When NiSi4Ti2W in #6 is calculated with PBE, the volume of the conventional unit cell (8 atoms) is 114.8 Å³ and the volume per atom is 14.35 Å³.